Simulation summary

r2SCAN predicts that AuCuPdSn (space group Ama2) has a R(589 nm) of 54.33 %, a n at 589 nm of 2.326, a k at 589 nm of 3.051 and a k at 193 nm of 1.928.
r2SCAN gives Pt5Cu (space group Cmmm) a R(589 nm) of 75.62 %, a n at 589 nm of 2.090, a k at 589 nm of 4.974, a n at 193 nm of 1.397 and a k at 193 nm of 1.333.
HSE06 predicts that CaSnNb2O8 (space group I-4m2) has a R(589 nm) of 11.03 %, a n at 589 nm of 1.995, a k at 589 nm of 0.000, a n at 193 nm of 2.525 and a k at 193 nm of 0.381.
MS1 gives iron monoarsenide (space group I4_1md) a R(589 nm) of 48.42 %, a n at 589 nm of 3.848, a k at 589 nm of 2.518, a n at 193 nm of 1.400 and a k at 193 nm of 2.878.